formula  space group  functional  result
monoclinic Ga2La2Si3  C2/m  DFT (r2SCAN)  mean linear thermal expansion coefficient at 300 K within the full quasi-harmonic approximation (r2SCAN) 12.2 ×10⁻⁶ K⁻¹; degree of cancellation of the positive thermal expansivity contribution by negative-γ phonon modes at T = 300 K (r2SCAN meta-GGA) 0.00 %
cubic Al5Mn7Ni4  P-43m  DFT (r2SCAN)  mean linear thermal expansion coefficient at 300 K within the full quasi-harmonic approximation (r2SCAN) 16.2 ×10⁻⁶ K⁻¹; degree of cancellation of the positive thermal expansivity contribution by negative-γ phonon modes at T = 300 K (r2SCAN meta-GGA) 0.00 %; r2SCAN mismatch in average coefficient of linear thermal expansion at 300 K against a target of 21 × 10⁻⁶/K 6.0 ×10⁻⁶ K⁻¹